DFT results

## Mg2MnTaO6 (P1, triclinic)
r2SCAN+U and HSE06 results
frequency of the most intense IR-active phonon: 467 1/cm
highest infrared intensity among the vibrational modes: 1343 km/mol
total IR intensity: 10547 km/mol
highest infrared-active longitudinal optical mode frequency: 806 1/cm

## Nd2OSeF2 (P6_3/m, hexagonal)
r2SCAN results
frequency of the most intense IR-active phonon: 425 1/cm
highest infrared intensity among the vibrational modes: 704 km/mol
total IR intensity: 3074 km/mol
highest infrared-active longitudinal optical mode frequency: 511 1/cm

## perovskite YVO3 (Pnma, orthorhombic)
PBEsol+U results
frequency of the most intense IR-active phonon: 451 1/cm
highest infrared intensity among the vibrational modes: 876 km/mol
total IR intensity: 4675 km/mol

## Ca2ZrTiGe2O10 (P-1, triclinic)
r2SCAN results
frequency of the most intense IR-active phonon: 485 1/cm
highest infrared intensity among the vibrational modes: 2114 km/mol
total IR intensity: 17786 km/mol
highest infrared-active longitudinal optical mode frequency: 861 1/cm

## SbS2 (C2/m, monoclinic)
r2SCAN+rVV10 and r2SCAN results
frequency of the most intense IR-active phonon: 24 1/cm
highest infrared intensity among the vibrational modes: 876 km/mol
total IR intensity: 1762 km/mol
highest infrared-active longitudinal optical mode frequency: 344 1/cm

## CaWO4 (I41/amd)
r2SCAN results
frequency of the most intense IR-active phonon: 842 1/cm
highest infrared intensity among the vibrational modes: 1691 km/mol
total IR intensity: 3424 km/mol
highest infrared-active longitudinal optical mode frequency: 936 1/cm

## MoO2F2 (Pmc2_1, orthorhombic)
r2SCAN+rVV10 and r2SCAN results
frequency of the most intense IR-active phonon: 863 1/cm
highest infrared intensity among the vibrational modes: 1348 km/mol
total IR intensity: 3727 km/mol
highest infrared-active longitudinal optical mode frequency: 1030 1/cm

## NaTl3Cu4Te2O12 (C2/m, monoclinic)
r2SCAN and HSE06 results
frequency of the most intense IR-active phonon: 459 1/cm
highest infrared intensity among the vibrational modes: 2357 km/mol
total IR intensity: 11968 km/mol
highest infrared-active longitudinal optical mode frequency: 712 1/cm